| formula | symmetry | theory | E_f [eV/atom] |
|---|---|---|---|
| NaAg3HfSe4 | P-43m, cubic | r2SCAN+rVV10 | -0.76 |